DFT results

r2SCANh gives orthorhombic ScAgS2 (Pnma) a cell volume of 319.4 Å³, a number of atoms in the cell of 16 and a volume per atom of 19.96 Å³.
DFT-r2SCAN gives trigonal Al4Ga2AsP5 (P3m1) a unit cell volume of 249.5 Å³, a number of formula units Z of 1 and a volume per atom of 20.79 Å³.